Formula  Space group  Functional  Result
SrCaMnO4  I4mm  hybrid DFT (HSE06)  sizes of the largest moments within atomic spheres (Mn) 2.55 μB
orthorhombic ScMgGaSn  Pmmm  DFT (r2SCAN)  interband ε2 (3 eV) 12; interband ε2 (5 eV) 9.8
TiCr2AlC2  P63/mmc  AM05  magnetic moment 0.21 μB/atom
monoclinic La$_2$IrAgZn  P2$_1$/m  DFT (r2SCAN)  unscreened plasma energy of free electrons 2.83 eV; least unscreened plasma energy over polarisations 2.24 eV; lowest plasmon 12.11 eV; plasmonic quality −ε1/ε2 at 633 nm 0.14; sunlight absorbed by an opaque piece 41 %; daylight through a 10 nm film 31 %